Crystal, Space group, Method, Volume of the unit cell (24 atoms) [Å³]
ZrNbMo₂Cr₄C₄, "I4mm, #107", r2SCAN, 276.1